[HISS] AuIn2Pd, (110) film, about 12 Å thick, with copper in place of the outermost indium: calculated band-gap energy = 0.00 eV
[r²SCAN] CuRu4V3 [No. 166]: reflectivity (450 nm) = 65 %, reflectivity (550 nm) = 66 %, reflectivity (633 nm) = 65 %, reflectivity (650 nm) = 65 %
[r2SCAN+rVV10] As4TeTh5 [No. 12]: intraband plasma frequency for a-axis polarisation = 3.69 eV, ωp,b = 4.01 eV, ωp (E ∥ c) = 3.92 eV, maximum directional plasma frequency ωp,max = 4.02 eV
[r²SCAN] Mg3MoN4 [Pmn21]: large-polaron binding energy for holes = 165 meV, electron Fröhlich polaron binding energy = 201 meV
[r²SCAN] InLa3S6 [No. 18] (remark: signs depend on the cell's orientation): linear EO (Pockels) coefficient r63 = 1.27 pm/V, linear EO (Pockels) coefficient r41 = 0.17 pm/V, linear EO (Pockels) coefficient r52 = 0.12 pm/V
[r²SCAN] NSnY3 [No. 63]: plasma energy = 3.10 eV, root-mean-square Fermi velocity = 3.91 ×10⁵ m/s, product of resistivity and mean free path = 22.9 ×10⁻¹⁶ Ω m², minimum plasma energy ħω_p = 1.52 eV, ωp,max = 4.79 eV, electrical resistivity times electron mean free path (ρ·λ) for transport along the best axis = 10.7 ×10⁻¹⁶ Ω m²
[DSH] CO2 [No. 167], at a pressure of 4 GPa: calculated minimum direct energy gap = 12.03 eV
[MACE-MPA-0 (machine-learned potential)] CGe3Si2 [No. 44], sheared by +2.25% between the [010] and [100] axes (remark: without LO-TO splitting): ω_max(Γ) = 485 cm^-1
[r²SCAN] GdRuSi [No. 129]: magnetization M = 2.57 μB per atom; vs measured: saturation moment per atom = 2.3 μB (CeFeSi type, 4 K, approximate, field-oriented free powder, magnetometry)
[BLYP] Ag2PbSe2 [No. 164]: electron band mass = 0.14 m_0
[r²SCAN] Lu2O5Se2Ti2 [No. 160]: volume per atom = 15.7 Å3/atom
[vdW-DF3-opt1] CoNiPd2Si4 [No. 6]: calculated band-gap energy = 0.00 eV
[r²SCAN] SnSr2Te3 [No. 71]: formation energy from the elements = -1.42 eV per atom
[r²SCAN] Cd2Zn3S2Se3 [Imm2], +1.5% biaxial strain in the (001) plane, other dimensions held: wavenumber of the lowest-lying optical phonon at the Brillouin zone centre (negative if imaginary) = 38.02 cm^-1, mean electronic dielectric constant ε∞ = 6.158, zero-frequency electronic refractive index (directional average) = 2.482
[r²SCAN] P4RuSi4 [No. 1] (remark: signs depend on the cell's orientation): electronic contribution to the Pockels coefficient r22 = 0.45 pm/V, electronic contribution to the Pockels coefficient r11 = 0.39 pm/V, electronic contribution to the Pockels coefficient r32 = 0.08 pm/V, electronic contribution to the Pockels coefficient r12 = 0.06 pm/V, electronic contribution to the Pockels coefficient r33 = 0.17 pm/V, electronic contribution to the Pockels coefficient r23 = 0.20 pm/V
[r²SCAN] Ta4Nb5Pd [P4/mmm]: bulk elastic modulus = 190 GPa